DFT (r2SCAN) predicts that GaB2P3 (P3m1, no. 156) has a cell volume V (Z = 1) of 86.04 Å³ and a volume per atom of 14.34 Å³.

OFR2 predicts that MoPt3 (Pmmn, no. 59) has a volume of the unit cell of 120.3 Å³ and a number of formula units Z of 2.

SCAN+rVV10 gives Nb3Rh (Pm-3n) a cell volume (Z = 2) of 134.4 Å³.

MACE-MPA-0 (machine-learned potential) predicts that KNaAsH (P3m1, no. 156) has a cell volume V of 100.7 Å³, a number of formula units Z of 1 and a volume per atom of 25.18 Å³.